Sr2Ca2Sn3PbTe8 (space group C2/m, monoclinic) by PET-OMAD-S (machine-learned potential) => volume of the conventional unit cell 1060 Å³, number of atoms in the cell 32
FeN2 (space group Pnnm, orthorhombic) by SevenNet-l3i5 (machine-learned potential) => volume of the conventional unit cell 46.07 Å³, number of atoms in the cell 6, volume per atom 7.678 Å³